{"formula": "SrMg2Zn3", "sg": "P6/mmm", "case": "spin-orbit: if heavy", "xc": "isotropic Eliashberg theory in r2SCAN", "superconducting temperature by isotropic Eliashberg theory in r2SCAN, with any correction for spin-orbit coupling [K]": 1.8}